Simulation summary

Q: What does r²SCAN give for Na2CO3 (P63/mmc)?
A: The net magnetic moment is 0.00 μB per formula unit.

Task: estimate the PBE result for NiFe2 (Fm-3m) (remark: another spin order may be lower).
Answer: net magnetic moment 6.48 μB per formula unit

Q: What does r2SCAN+rVV10 give for CsPrTe2 (R-3m) (remark: 4f moments left out)?
A: The net magnetic moment is 0.00 μB per formula unit.

Task: estimate the r2SCAN+U result for V2O3F (Pmma) (remark: the magnetic order is undecided).
Answer: net magnetic moment 3.0 μB per formula unit

Q: What does r²SCAN give for ScTi5N6 (C2/m)?
A: The net magnetic moment is 0.00 μB per formula unit.

Task: estimate the r2SCAN+rVV10 result for YOS (P-3m1).
Answer: net magnetic moment 0.00 μB per formula unit

Q: What does r2SCAN+rVV10 give for C13H11CuN3O5S (P1)?
A: The net magnetic moment is 0.00 μB per formula unit.

Task: estimate the r²SCAN result for NiBeSi (F-43m).
Answer: net magnetic moment 0.00 μB per formula unit